First-principles data

We ran r2SCAN on trigonal Ge3Sn4C5 (P3m1, No. 156) and found that its E_form is 0.86 eV per atom.
We ran PBEsol, at the ground state's structure on monoclinic BaGdCl5 (C2/c, No. 15) and found that its estimated energy separation from the Ce³⁺ 5d state to the conduction band minimum is 1.03 eV.
We ran PET-OMat-S (machine-learned potential) on MnPd2Al4 (R-3m) and found that its G_VRH is 53.69 GPa, its VRH Young's modulus is 140.2 GPa, its C11 is 197.6 GPa, its C12 is 88.86 GPa, its C13 is 74.41 GPa and its C33 is 214.2 GPa.
When La on Si's site in amorphous Si3N4 is calculated with HSE06 (remark: this method missed its lab check in oxides; a learned potential made the glass; only 2 of 6 sites gave a value), the trap level σ over sites (vertical transition 0 → -1, energies from Ev) is 0.19 eV.
We ran r2SCAN on VPd4Pt4 (I4/mmm) and found that its V 3d contribution to N(EF) in states per eV per V atom is 0.96, its Pd 4d contribution to N(EF) in states per eV per Pd atom is 1.05 and its Pt 5d contribution to N(EF) in states per eV per Pt atom is 1.16.
When amorphous In2O3-HfO2 (molar ratio 70.9:29.1) is calculated with r²SCAN with HSE06's shift (remark: a learned potential made the glass), the index of refraction at 633 nm is 2.093.
We ran r²SCAN+U on monoclinic Ba2Ni3Fe8Sb2O22 (C2/m, No. 12) and found that its energy above the ground-state hull is 42 meV atom⁻¹, its mass density is 5.71 g/cm³ and its formation energy per atom including spin-orbit coupling is -1.806 eV per atom.
When Cs2PtC2 (P-3m1) is calculated with r²SCAN + spin-orbit coupling (remark: The undoped crystal's own electrons and holes change the coefficient by 10 μV/K or more up to 10¹⁸ per cm³ at 900 K, and the second set's often at heavier doping and lower temperature too. Those values hang on the gap, and on giving electrons and holes the same relaxation time. r2SCAN usually makes a gap too narrow. HSE06 gives these bands a gap of 1.53 eV), the Seebeck coefficient S of the undoped material at 600 K is 5 uV/K and the Seebeck coefficient S of the undoped material at 900 K is 21 uV/K.
We ran PBEsol on orthorhombic Ga2Al3P4As (Imm2, No. 44) (at 2 GPa) and found that its lowest q = 0 optical phonon frequency ν_opt (minus sign if imaginary) is 73.27 cm⁻¹.
When orthorhombic ScCu6Ga6 (Immm, No. 71) is calculated with r2SCAN, the Im ε_inter at ħω = 3 eV is 20 and the Im ε_inter at ħω = 5 eV is 7.5.
When triclinic LaTeO3F (P-1, No. 2) (-0.5% strain applied along the [100] axis) is calculated with PBEsol, the calculated bandgap energy is 3.60 eV.
When tetragonal CrNi2Pd (P4/mmm, No. 123) is calculated with r²SCAN + spin-orbit coupling, the spin-only saturation magnetization μ₀M_s is 0.16 T.
When triclinic Ho2Zn(SO4)2(TeO3)2 (P-1, No. 2) is calculated with r2SCAN, the single-crystal elastic constant C45 is 4.6 GPa, the single-crystal elastic constant C46 is -3.0 GPa and the single-crystal elastic constant C56 is 7.5 GPa.
When the 119Sn Mössbauer effect in monoclinic Mg2CuSn (P2_1/m, No. 11) is calculated with r2SCAN, the Sn Mössbauer isomer shift with respect to CaSnO3 or SnO2 is 1.97 mm/s, the quadrupolar splitting for Sn is -0.99 mm/s, the principal EFG component Vzz at the Sn site is 11.5 ×10²¹ V/m² and the EFG asymmetry parameter η at the Sn site is 0.51.
When monoclinic WF3 (C2/m, No. 12) (+2.4% biaxial strain parallel to (001)) is calculated with rVV10, the volume per atom is 12.6 Å^3/atom.
We ran G₀W₀@r²SCAN on tetragonal Rb2NaMnF6 (I4/mmm, No. 139) (start: r²SCAN) and found that its r2SCAN+G0W0 band gap is 4.84 eV, its minimum direct quasiparticle gap within a single spin channel (G_0W_0, r²SCAN starting point) is 4.89 eV, its splitting between majority- and minority-spin conduction band minima in r²SCAN-based G0W0 is 1.69 eV and its spin splitting ΔE_VBM (G₀W₀/r²SCAN) is 3.18 eV.
We ran HSE06 + spin-orbit coupling on holes in Rb2PdC2 (P-3m1) and found that its peak thermoelectric power factor per relaxation time at room temperature is 53 ×10¹⁰ W/(m K² s), its peak thermoelectric power factor per relaxation time at 600 K is 95 ×10¹⁰ W/(m K² s) and its peak thermoelectric power factor per relaxation time at 900 K is 130 ×10¹⁰ W/(m K² s).
We ran r2SCAN on monoclinic Ba2Ca3O5 (C2/m, No. 12) and found that its E_form is -2.98 eV per atom.
When orthorhombic Y3Ag4Sn4 (100) (Immm, No. 71) (Y3Ag4Sn4 termination above Y3Ag4Sn4) is calculated with r2SCAN, the outward relaxation of surface Y atoms relative to the slab center is -0.21 Å and the outward relaxation of surface Ag atoms relative to the slab center is -0.07 Å.
We ran r2SCAN on hexagonal Zn2InGa9 (P6/mmm, No. 191) and found that its Im ε_inter at ħω = 0.5 eV is 225, its Im ε_inter at ħω = 0.75 eV is 131, its Im ε_inter at ħω = 1 eV is 98, its Im ε_inter at ħω = 1.25 eV is 63, its Im ε_inter at ħω = 1.5 eV is 40 and its Im ε_inter at ħω = 2 eV is 26.
We ran r²SCAN shifted to the HSE06 gap on monoclinic LuWO4Cl (C2/m, No. 12) and found that its photon energy hν at the 1 per micron onset of direct absorption is 5.14 eV, its calculated energy difference ΔE (absorption onset minus band gap) is 0.62 eV, its photon energy hν at the 10 per micron onset of direct absorption is 5.82 eV, its direct-transition absorption coefficient α(589 nm) is 0.00 per μm and its maximum theoretical PV efficiency for a 0.5-micrometer-thick absorber (direct absorption only) is 0.0 %.
We ran LDA+U on orthorhombic VGaO3 (010) (Cmcm, No. 63) (slab thickness = 12.1 Å) (remark: not the ground state) and found that its net magnetization is 0.40 μ_B/atom.
We ran LDA on tetragonal Nb4Mo (110) (I4/m, No. 87) (slab thickness = 20.6 Å) and found that its average DOS within approximately ±0.2 eV of the Fermi level is 1.113 states/eV per atom.
We ran r²SCAN+U on a random solid solution of Fe0.5Zn0.5Cr2O4 (Fd-3m, No. 227) and found that its volume per atom is 10.4 Å^3/atom.
When orthorhombic CaLaSn4 (Cmcm, No. 63) is calculated with r2SCAN, the bandwidth of hyperbolic dispersion is 0.00 eV and the interband ε2 averaged over 800–2500 nm is 46.
When HfGa2 (Cmmm) is calculated with r2SCAN, the interband ε2 averaged over 800–2500 nm is 33.
When Fe4NiPt4 (I4/mmm) is calculated with r2SCAN, the Fe 3d contribution to N(EF) in states per eV per Fe atom is 0.97, the Ni 3d contribution to N(EF) in states per eV per Ni atom is 0.54 and the Pt 5d contribution to N(EF) in states per eV per Pt atom is 0.41.
We ran r2SCAN on cubic HfPtCu4 (F-43m, No. 216) and found that its Im ε_inter at ħω = 3 eV is 14 and its Im ε_inter at ħω = 5 eV is 10.
We ran HSE06, as a correction to r²SCAN+rVV10 on monoclinic Cu2HgGeTeS3 (110) (Cm, No. 8) (remark: from the mean of two faces 0.7 eV apart; about 0.4 eV more on a face of like energy; a learned potential puts a cut that couldn't be used 0.08 J/m² lower) and found that its HSE06 depth of the valence band maximum below the vacuum level is 5.24 eV and its depth of the HSE06 conduction band edge below the vacuum level at the most stable surface is 4.36 eV.
We ran r2SCAN on cubic V6NiPt (Pm-3, No. 200) and found that its density of states at the Fermi energy is 1.08 per eV per atom.
We ran r2SCAN on hexagonal La(BF4)3 (P6_3/m, No. 176) and found that its energy above the ground-state hull is 0.0 meV atom⁻¹, its crystal binding energy relative to isolated atoms is 5.50 eV per atom and its mass density is 3.13 g/cm³.
When YAuO3 (P21/m) is calculated with r2SCAN, the principal EFG component Vzz at the Y site is 12.7 ×10²¹ V/m² and the EFG asymmetry parameter η at the Y site is 0.69.